compound  symmetry  functional  result
VMoPd4 intermetallic  Pmmm  r²SCAN  elastic stiffness C11 349 GPa; elastic stiffness C12 168 GPa; elastic stiffness C13 91.0 GPa; elastic stiffness C22 296 GPa; elastic stiffness C23 177 GPa; elastic stiffness C33 360 GPa
Ba2SrIn2Bi4 intermetallic  C2/m  r2SCAN+rVV10  elastic stiffness C46 1.3 GPa
Cr3Se2S2  C2/m  r²SCAN  elastic stiffness C44 46.3 GPa; elastic stiffness C55 45.3 GPa; elastic stiffness C66 23.5 GPa; elastic stiffness C15 -10.0 GPa; elastic stiffness C25 4.4 GPa; elastic stiffness C35 -2.2 GPa
Mn2Te3 (manganese telluride)  P2_1/m  r²SCAN  elastic stiffness C46 2.6 GPa
Ba6Sb2PN  P2_1/c  r2SCAN+rVV10  elastic stiffness C46 2.1 GPa
Al9Mg4CuSi9O36  P2  r²SCAN  elastic stiffness C11 207 GPa; elastic stiffness C12 93.4 GPa; elastic stiffness C13 88.4 GPa; elastic stiffness C22 189 GPa; elastic stiffness C23 89.2 GPa; elastic stiffness C33 216 GPa
YScAg4 intermetallic  C2/m  r²SCAN  elastic stiffness C11 150 GPa; elastic stiffness C12 70.6 GPa; elastic stiffness C13 65.6 GPa; elastic stiffness C22 109 GPa; elastic stiffness C23 77.5 GPa; elastic stiffness C33 117 GPa
BaAs2Te2Se6  P-1  r2SCAN+rVV10  elastic stiffness C24 3.4 GPa; elastic stiffness C25 2.8 GPa; elastic stiffness C26 2.5 GPa; elastic stiffness C34 2.4 GPa; elastic stiffness C35 4.0 GPa; elastic stiffness C36 -4.5 GPa
C7H8MnN4O3  P-1  r2SCAN+rVV10  elastic stiffness C24 5.1 GPa; elastic stiffness C25 5.3 GPa; elastic stiffness C26 1.6 GPa; elastic stiffness C34 8.5 GPa; elastic stiffness C35 18.8 GPa; elastic stiffness C36 0.8 GPa
Rh3Ir intermetallic  I4/mmm  r²SCAN  elastic stiffness C11 493 GPa; elastic stiffness C12 214 GPa; elastic stiffness C13 217 GPa; elastic stiffness C33 491 GPa; elastic stiffness C44 221 GPa; elastic stiffness C66 219 GPa
SrCuInTe3 (strontium copper indium telluride)  P2_1/m  r2SCAN+rVV10  elastic stiffness C46 2.4 GPa
Y3Zn2Al4 intermetallic  C2/m  r²SCAN  elastic stiffness C46 1.6 GPa
CaNb2S4 (calcium niobium sulfide)  Pbcm  r²SCAN  elastic stiffness C44 25.3 GPa; elastic stiffness C55 61.5 GPa; elastic stiffness C66 39.1 GPa
Ca2LaHfAs4 (calcium lanthanum hafnium arsenide)  P2/m  r2SCAN+rVV10  elastic stiffness C11 112 GPa; elastic stiffness C12 39.1 GPa; elastic stiffness C13 51.7 GPa; elastic stiffness C22 115 GPa; elastic stiffness C23 50.1 GPa; elastic stiffness C33 94.7 GPa
Ag5SeF2  Cm  r²SCAN  elastic stiffness C46 3.9 GPa
La2MgTiO6 (lanthanum magnesium titanium oxide)  C2/m  r²SCAN  elastic stiffness C11 292 GPa; elastic stiffness C12 89.3 GPa; elastic stiffness C13 106 GPa; elastic stiffness C22 295 GPa; elastic stiffness C23 94.4 GPa; elastic stiffness C33 303 GPa